First-principles data

Ag5SbS4 (#12), -2% uniaxial strain parallel to [100] by r²SCAN → distance from S to its farthest first-shell neighbor 2.938 angstrom, average transverse strain 0.954 %
Ag2GeTe2S (#36), n-type carriers by HSE06 + SOC → maximum S²σ/τ at 300 K 7.2 ×10¹⁰ W/(m K² s), maximum S²σ/τ at 600 K 16 ×10¹⁰ W/(m K² s), maximum S²σ/τ at 900 K 21 ×10¹⁰ W/(m K² s)
TiSiO4 (#119), in the TiGeO4 lattice by HSE06 → calculated smallest valence-to-conduction band gap at the same k-point 3.828 eV
Gd2PuO6 (#71) by r²SCAN+U → EFG Vzz (Gd) 5.46 ×10²¹ V/m², electric field gradient asymmetry η at the gadolinium nucleus 0.36, modulus of the gadolinium nuclear quadrupole coupling e²Qq/h 168 MHz, Gd NQR frequency ν_NQR (highest line) 85.7 MHz